[PBEsol] CdMg3Se4 (space group R-3m): cell volume (hexagonal axes) = 499.2 Å³, number of formula units Z = 3
[PBEsol] hcp metallic lithium (space group P6₃/mmc, hexagonal): cell volume = 40.13 Å³, number of atoms in the cell = 2
[r2SCAN] Co₅NiPt₂ (space group P2/m, monoclinic): cell volume = 193.0 Å³, number of atoms in the cell = 16, volume per atom = 12.06 Å³
[r2SCAN] CsPd₅As₃ (space group Cmcm, orthorhombic): cell volume = 716.4 Å³, number of atoms in the cell = 36
[r2SCAN] Y₄GeN₃ (space group P6₃/mmc, hexagonal): cell volume (Z = 2) = 270.2 Å³
[r2SCAN] PbSnSTe (space group P2₁/m, monoclinic): cell volume = 237.7 Å³, number of formula units Z = 2, volume per atom = 29.72 Å³
[r2SCAN] La₂Ir₄Ge₃Sb (space group P4̄m2, tetragonal): cell volume = 194.4 Å³, number of atoms in the cell = 10, volume per atom = 19.44 Å³
[SevenNet-0 (machine-learned potential)] NaAgS (space group Pnma, orthorhombic): cell volume (Z = 4) = 285.1 Å³